formula  symmetry  theory  wavelength (dip in reflectance) [nm]  reflectance (dip in reflectance) [%]
Y5Hf3N8  R-3m  r2SCAN  530  1
Zr3Te2  I4/mmm  r2SCAN+rVV10  660  35
Ca2AlSn  P2_1/m  r2SCAN  510  43
ScZr2N3  Immm  r2SCAN  420  7
TiPd2Al3  P4/mmm  r2SCAN  440  41
Heusler DyPd2Sn  -  r2SCAN  440  23
Sc6Ni5Al  Cmmm  r2SCAN  610  36
Y6SnAs2S3  C2/m  r2SCAN  550  28